Compound & Space group & Method & Result \\
\hline
BiInO3 (bismuth indate) & R3c, #161 & r2SCAN50 & unit cell volume (hexagonal axes) 431.0 Å³; number of formula units Z 6 \\
tetragonal indium(III) sulfide & - & r2SCAN meta-GGA & volume of the unit cell 1925 Å³; number of formula units Z 16; volume per atom 24.06 Å³ \\